Calculated properties

Compound	Space group	Theory	Result
CaVRu2	P4/mmm	r2SCAN	cell volume V (4 atoms) 64.88 Å³
Sr2In6Cd	P-3m1	PBEsol	cell volume V 243.6 Å³; number of formula units Z 1
Ta4NbCN4	P3m1	r2SCAN	cell volume 109.1 Å³; number of formula units Z 1; volume per atom 10.91 Å³
Sb4S3Se3	Pm	PBE+D3(BJ)	unit cell volume 501.3 Å³; number of formula units Z 2; volume per atom 25.07 Å³
MgLu2Ag	Fm-3m	r2SCAN+SOC	unit-cell volume (Z = 4) 377.4 Å³; volume per atom 23.58 Å³
TiSiC2	Pmc21	HSE06	cell volume (Z = 2) 90.44 Å³
Ba2ZrSnO6	P4/mmm	WC	cell volume V (Z = 1) 144.5 Å³; volume per atom 14.45 Å³
Cs2SnI6	Fm-3m	PBE	conventional cell volume 1748 Å³; number of atoms in the cell 36
Fr2Tl3InCl6	Amm2	PBEsol	unit cell volume 867.3 Å³; number of formula units Z 2; volume per atom 36.14 Å³
Sn4GeSe6	C2/m	MACE-MPA-0 (machine-learned potential)	unit cell volume 596.6 Å³; number of formula units Z 2
Ca2AlTaO6	Fm-3m	GAM	unit-cell volume 464.6 Å³; number of formula units Z 4
Bi3Cu3O11	Pn-3	r2SCAN	volume of the conventional unit cell (Z = 4) 743.9 Å³
FeS	P63/mmc	PBEsol	volume of the unit cell 46.76 Å³; number of formula units Z 2
TiSn3S6Te2	P3m1	rVV10	cell volume (12 atoms) 299.1 Å³
Si3Ge2Sn	P3m1	PBE	volume of the conventional unit cell (Z = 1) 143.3 Å³; volume per atom 23.89 Å³
ordered Sn0.6Si0.4	R-3m	r2SCAN+SOC	unit-cell volume (hexagonal axes) 861.1 Å³; number of atoms in the cell 30
TaNbMoCo9	R3m	PBEsol	conventional cell volume (hexagonal axes, Z = 3) 408.7 Å³
tetragonal CaMnO3	-	PET-OMat-S (machine-learned potential)	conventional cell volume (Z = 4) 216.5 Å³
B6N3As2P	P31m	PET-OMat-S (machine-learned potential)	unit-cell volume 114.1 Å³; number of formula units Z 1
La2Pt2O7	Fd-3m	PET-OMAD-S (machine-learned potential)	volume of the unit cell (88 atoms) 1176 Å³
GaAl3N4	P-4m2	PBEsol	volume of the conventional unit cell 85.59 Å³; number of formula units Z 1
Bi8S3	R-3m	r2SCAN+D4	volume of the unit cell (hexagonal axes) 1028 Å³; number of atoms in the cell 33
Pb8Bi4I3Br	R-3m	PBEsol	cell volume V (hexagonal axes) 1693 Å³; number of atoms in the cell 48
L10 TiRh	-	PBE	unit-cell volume (2 atoms) 29.96 Å³
cubic ZrO2	Fm-3m	r2SCAN	cell volume V (Z = 4) 131.9 Å³
Cs3SbF6	I4	r2SCAN+rVV10	unit cell volume 458.2 Å³; number of formula units Z 2
WSi	P4/nmm	r2SCAN	volume of the conventional unit cell (Z = 2) 55.88 Å³
BaCuSb	P63/mmc	HSEsol	volume of the conventional unit cell 170.1 Å³; number of formula units Z 2
Rb2CaZn2Se4	C2/m	r2SCAN	unit cell volume (Z = 2) 507.2 Å³; volume per atom 28.18 Å³
Zn2Cd2S2SeTe	Fmm2	GAM	unit cell volume (32 atoms) 874.5 Å³
t-LaVO4	-	r2SCAN	volume of the unit cell 364.8 Å³; number of atoms in the cell 24
TeBr3	Cm	HSE06+D3	unit cell volume (Z = 4) 588.0 Å³; volume per atom 36.75 Å³